Computed values

TiNb5 (Cmmm); r2SCAN; energy above hull: 20 meV/atom; cohesive energy: 6.12 eV/atom; states at Fermi level: 1.47 per eV per atom; unenhanced Sommerfeld coefficient: 20.82 mJ/(mol K²); density: 7.94 g/cm³
monoclinic YNi4SnAl2 (#12); PBEsol+DMFT; electronic heat capacity coefficient γ: 14.360 mJ/(mol K²)
orthorhombic Ti2CuB3 (#63); a learned potential, quasi-harmonic to first order, at constant pressure, on a structure that the potential relaxed and DFT didn't; heat capacity at constant pressure at 300 K by a learned potential: 102.6 J/(mol K)
BiCoPdO6 (P-31c); r2SCAN+U; energy above hull: 73 meV/atom; states at Fermi level: 0.10 per eV per atom; unenhanced Sommerfeld coefficient: 2.07 mJ/(mol K²); density: 7.93 g/cm³; formation energy with spin-orbit coupling: -0.833 eV/atom
cubic HfFeRuSn (#216); r2SCAN; isochoric heat capacity (50 K): 22.0 J/(mol K); isochoric heat capacity (100 K): 61.2 J/(mol K); isochoric heat capacity (200 K): 87.2 J/(mol K); isochoric heat capacity (298 K): 94.0 J/(mol K); isochoric heat capacity (600 K): 98.4 J/(mol K); isochoric heat capacity (1000 K): 99.2 J/(mol K)
hexagonal Ba2Sr3Al5Sn (#187); r2SCAN; energy above hull: 35 meV/atom; cohesive energy: 3.19 eV/atom; states at Fermi level: 0.36 per eV per atom; unenhanced Sommerfeld coefficient: 9.5 mJ/(mol K²); density: 3.93 g/cm³; formation energy with spin-orbit coupling: -0.405 eV/atom
orthorhombic Ca2Ni4Ge3 (#64); r2SCAN; energy above hull: 108 meV/atom; cohesive energy: 4.23 eV/atom; states at Fermi level: 0.54 per eV per atom; unenhanced Sommerfeld coefficient: 11.52 mJ/(mol K²); density: 6.37 g/cm³
monoclinic BiAl(BO3)2 (#5); r2SCAN; isochoric heat capacity (50 K): 34 J/(mol K); isochoric heat capacity (100 K): 72 J/(mol K); isochoric heat capacity (200 K): 120 J/(mol K); isochoric heat capacity (298 K): 154 J/(mol K); isochoric heat capacity (600 K): 208 J/(mol K); isochoric heat capacity (1000 K): 232 J/(mol K)
orthorhombic LaAu3In (#63); r2SCAN; energy above hull: 57 meV/atom; cohesive energy: 3.97 eV/atom; states at Fermi level: 0.49 per eV per atom; unenhanced Sommerfeld coefficient: 5.80 mJ/(mol K²); density: 12.07 g/cm³; formation energy with spin-orbit coupling: -0.661 eV/atom
rhombohedral Cu6Ga (#148); r2SCAN; energy above hull: 64 meV/atom; cohesive energy: 3.74 eV/atom; states at Fermi level: 0.31 per eV per atom; unenhanced Sommerfeld coefficient: 5.11 mJ/(mol K²); density: 8.97 g/cm³
Sr5V3O13 (P63/m); r2SCAN; isochoric heat capacity (50 K): 97 J/(mol K); isochoric heat capacity (100 K): 216 J/(mol K); isochoric heat capacity (200 K): 344 J/(mol K); isochoric heat capacity (298 K): 407 J/(mol K); isochoric heat capacity (600 K): 483 J/(mol K); isochoric heat capacity (1000 K): 508 J/(mol K)
tetragonal Ba2ScO3F (#107); r2SCAN; isochoric heat capacity (50 K): 38.5 J/(mol K); isochoric heat capacity (100 K): 84.0 J/(mol K); isochoric heat capacity (200 K): 131.6 J/(mol K); isochoric heat capacity (298 K): 151.2 J/(mol K); isochoric heat capacity (600 K): 168.0 J/(mol K); isochoric heat capacity (1000 K): 172.2 J/(mol K)
a-Si0.22C0.54N0.14O0.1 (ρ = 2.592 g/cm³); r2SCAN+rVV10 (remark: a learned potential made the glass); vibrational entropy at 300 K: 1.042 k_B per atom; zero-point energy: 131 meV/atom
tetragonal La5Co2Te (#140); r2SCAN; energy above hull: 98 meV/atom; cohesive energy: 4.33 eV/atom; states at Fermi level: 0.82 per eV per atom; unenhanced Sommerfeld coefficient: 15.52 mJ/(mol K²); density: 6.95 g/cm³; formation energy with spin-orbit coupling: -0.411 eV/atom
CsCl-type RuAl, under uniaxial strain of -1.5% in the [111] direction; PBEsol+DMFT; electronic heat capacity coefficient γ: 4.494 mJ/(mol K²)
ScNbPd6 (P4/mmm); r2SCAN; energy above hull: 12 meV/atom; cohesive energy: 5.04 eV/atom; states at Fermi level: 0.25 per eV per atom; unenhanced Sommerfeld coefficient: 4.72 mJ/(mol K²); density: 10.44 g/cm³